Computed values

r2SCAN+rVV10 run on La3In3SnTe7 (R3) finished: net moment per formula unit = 0.00 μB
r2SCAN+rVV10 run on EuHgBi2 (I4/mmm) finished: net moment per formula unit = 0.00 μB
GGA-PBEsol run on La6Rh3Pd (P21/m) finished: net moment per formula unit = 0.00 μB
r2SCAN+U run on Pb2Mn7O9 (Immm) (remark: the magnetic order is undecided) finished: net moment per formula unit = 4.44 μB
r²SCAN run on Th2GeO2S (P4/nmm) finished: net moment per formula unit = 0.00 μB
r2SCAN+rVV10 run on Sr3P (Pnma) finished: net moment per formula unit = 0.99 μB
r2SCAN+rVV10 run on Mg5InBi4 (P-3m1) finished: net moment per formula unit = 0.00 μB
r2SCAN+rVV10 run on Hg4Te3S (P-4m2) finished: net moment per formula unit = 0.00 μB
r2SCAN+rVV10 run on LiTl2In3F12 (C2) finished: net moment per formula unit = 0.00 μB
r²SCAN run on As2S9 (R32) finished: net moment per formula unit = 0.00 μB
r²SCAN run on Cs2NiF5 (P4/mmm) finished: net moment per formula unit = 0.00 μB
GGA-PBEsol run on Lu3Sc (P63/mmc) finished: net moment per formula unit = 0.00 μB
r2SCAN+U run on Ba16LaSc7Mo8O48 (I4/mmm) (remark: the magnetic order is undecided) finished: net moment per formula unit = 4.0 μB
r2SCAN+rVV10 run on P2BrCl7 (P21) finished: net moment per formula unit = 0.00 μB
r²SCAN run on TiBiFe2O6 (R3) finished: net moment per formula unit = 0.04 μB
r2SCAN+rVV10 run on K2Ag8MnAl5F28 (P2/m) (remark: the magnetic order is undecided) finished: net moment per formula unit = 4.00 μB
DFT-LDA run on Zr2CrN (R-3m) (remark: doubtful: it relaxed to a cell whose proportions differ from the given one's by over 8%; another spin order may be lower) finished: net moment per formula unit = 0.68 μB
r2SCAN+rVV10 run on AgGa(CO3)2 (R-3) finished: net moment per formula unit = 0.00 μB
r²SCAN run on BaSi2B2O8 (P-3) finished: net moment per formula unit = 0.00 μB
DFT-LDA run on EuTiO3 (I4/mcm) (remark: other calculations of this phase find no net moment) finished: net moment per formula unit = 6.79 μB
r²SCAN run on RuBe4Zn (F-43m) finished: net moment per formula unit = 0.00 μB
r²SCAN run on TlNiO3 (Pnma) finished: net moment per formula unit = 1.0 μB
optB86b-vdW run on As3Se2 (R-3m) finished: net moment per formula unit = 0.00 μB
r²SCAN run on Li2AgSb (F-43m) finished: net moment per formula unit = 0.00 μB
rev-vdW-DF2 run on HfBr2 (P-3m1) finished: net moment per formula unit = 0.00 μB
HSE run on BaFeN3 (C2/m) (remark: other calculations of this phase find no net moment) finished: net moment per formula unit = 1.0 μB
r²SCAN run on Hf4ZrCo5 (P4/mmm) finished: net moment per formula unit = 4.83 μB
GGA-PBEsol run on Mn13Co2 (C2/m) (remark: doubtful; another spin order may be lower) finished: net moment per formula unit = 2.19 μB
PBEsol+U run on RbKNaCuF6 (F-43m) (remark: another spin order may be lower) finished: net moment per formula unit = 2.0 μB
r2SCAN+rVV10 run on NH4Ni(HCO2)3 (P63) finished: net moment per formula unit = 0.00 μB
HSE run on MnSiO4 (Cmmm) (remark: not the ground state) finished: net moment per formula unit = 3.0 μB
DFT-LDA run on Mn2B2Ge (Cmmm) (remark: another spin order may be lower) finished: net moment per formula unit = 0.88 μB